Formula	Space group	Theory	Lowest optical phonon frequency at Γ (imaginary shown as negative) [1/cm]	Average lattice thermal conductivity at room temperature [W/mK]	Phonon thermal conductivity perpendicular to the c-axis at room temperature [W/mK]	Orientation-averaged phonon thermal conductivity at room temperature for isotopically pure material [W/mK]
CdHg<sub>3</sub>ZnTe<sub>5</sub>	No. 160	r2SCAN	16.78	1.044	1.224	1.049